Calculated properties

Q: What does r2SCAN+rVV10 give for a-Ti-Hf-Y-O (cation ratio Ti:Hf:Y = 44:32:24) (remark: a learned potential made the glass)?
A: The phonon entropy at room temperature is 2.29 k_B per atom and the ZPE is 69.7 meV/atom.

Q: What does PBEsol+DMFT give for tetragonal Co₄Au₅ (No. 139)?
A: The γel is 166.41 mJ/(mol K²).

Task: estimate the r2SCAN+U result for monoclinic Sr₂FePtO₆ (No. 12).
Answer: formation energy relative to the convex hull 0.0 meV/atom, DOS at the Fermi level 0.39 per eV per atom, unrenormalised electronic heat capacity coefficient 9.3 mJ/(mol K²), mass per unit volume 7.11 g/cm3 and spin-orbit-corrected formation energy per atom -2.047 eV atom⁻¹

Task: estimate the r²SCAN result for tetragonal CaLa₃Pd₁₂ (No. 123).
Answer: formation energy relative to the convex hull 16 meV/atom, cohesive energy per atom 4.69 eV atom⁻¹, DOS at the Fermi level 0.27 per eV per atom, unrenormalised electronic heat capacity coefficient 10.2 mJ/(mol K²) and mass per unit volume 9.89 g/cm3

Q: What does r²SCAN give for monoclinic Na₂Cu₂CrSe₄ (No. 12)?
A: The formation energy relative to the convex hull is 37 meV/atom, the cohesive energy per atom is 3.38 eV atom⁻¹, the DOS at the Fermi level is 0.31 per eV per atom, the unrenormalised electronic heat capacity coefficient is 6.66 mJ/(mol K²) and the mass per unit volume is 5.02 g/cm3.

Q: What does r²SCAN give for tetragonal Sc₅Cu₄Zn (No. 123)?
A: The formation energy relative to the convex hull is 1 meV/atom, the cohesive energy per atom is 4.01 eV atom⁻¹, the DOS at the Fermi level is 0.64 per eV per atom, the unrenormalised electronic heat capacity coefficient is 15.1 mJ/(mol K²) and the mass per unit volume is 5.24 g/cm3.

Q: What does r²SCAN give for monoclinic ordered MgGa₀.₅Al₀.₅ (No. 11)?
A: The formation energy relative to the convex hull is 63 meV/atom, the cohesive energy per atom is 2.52 eV atom⁻¹, the DOS at the Fermi level is 0.28 per eV per atom, the unrenormalised electronic heat capacity coefficient is 1.34 mJ/(mol K²) and the mass per unit volume is 2.96 g/cm3.

Q: What does r2SCAN+rVV10 give for monoclinic Y₆Bi₃SbAs₂ (No. 12)?
A: The formation energy relative to the convex hull is 29 meV/atom, the cohesive energy per atom is 4.94 eV atom⁻¹, the DOS at the Fermi level is 0.13 per eV per atom, the unrenormalised electronic heat capacity coefficient is 3.6 mJ/(mol K²), the mass per unit volume is 6.95 g/cm3 and the spin-orbit-corrected formation energy per atom is -1.380 eV atom⁻¹.

Task: estimate the r²SCAN result for orthorhombic Nb₂V₃B₆ (No. 65).
Answer: formation energy relative to the convex hull 67 meV/atom, cohesive energy per atom 6.63 eV atom⁻¹, DOS at the Fermi level 0.33 per eV per atom, unrenormalised electronic heat capacity coefficient 8.7 mJ/(mol K²) and mass per unit volume 6.35 g/cm3

Q: What does r²SCAN give for hexagonal BaMg₃Au₂ (No. 191)?
A: The formation energy relative to the convex hull is 19 meV/atom, the cohesive energy per atom is 2.89 eV atom⁻¹, the DOS at the Fermi level is 0.47 per eV per atom, the unrenormalised electronic heat capacity coefficient is 6.60 mJ/(mol K²), the mass per unit volume is 6.85 g/cm3 and the spin-orbit-corrected formation energy per atom is -0.562 eV atom⁻¹.

Q: What does PBEsol+DMFT give for orthorhombic Ir₂PtMn (No. 47) (on the lattice of Co2PtMn)?
A: The γel is 11.580 mJ/(mol K²).

Q: What does r2SCAN+rVV10, harmonic, at constant volume give for triclinic CsIn₂Te₄ (No. 2)?
A: The harmonic heat capacity at 298 K by r2SCAN is 170.8 J/(mol K).

Q: What does r²SCAN give for W5Mo (C2/m)?
A: The formation energy relative to the convex hull is 8 meV/atom, the cohesive energy per atom is 7.57 eV atom⁻¹, the DOS at the Fermi level is 0.39 per eV per atom, the unrenormalised electronic heat capacity coefficient is 5.46 mJ/(mol K²), the mass per unit volume is 17.71 g/cm3 and the spin-orbit-corrected formation energy per atom is 0.010 eV atom⁻¹.

Task: estimate the r²SCAN result for V3FeN (Cmcm).
Answer: formation energy relative to the convex hull 127 meV/atom, cohesive energy per atom 5.27 eV atom⁻¹, DOS at the Fermi level 0.75 per eV per atom, unrenormalised electronic heat capacity coefficient 8.85 mJ/(mol K²) and mass per unit volume 6.61 g/cm3

Q: What does r²SCAN give for Y3Mg2Au3 (P63/mcm)?
A: The formation energy relative to the convex hull is 27 meV/atom, the cohesive energy per atom is 4.02 eV atom⁻¹, the DOS at the Fermi level is 0.66 per eV per atom, the unrenormalised electronic heat capacity coefficient is 12.40 mJ/(mol K²), the mass per unit volume is 8.12 g/cm3 and the spin-orbit-corrected formation energy per atom is -0.798 eV atom⁻¹.

Task: estimate the r²SCAN result for tetragonal Mg₅Ag₄Ge (No. 123).
Answer: formation energy relative to the convex hull 63 meV/atom, cohesive energy per atom 2.57 eV atom⁻¹, DOS at the Fermi level 0.28 per eV per atom, unrenormalised electronic heat capacity coefficient 6.5 mJ/(mol K²) and mass per unit volume 5.71 g/cm3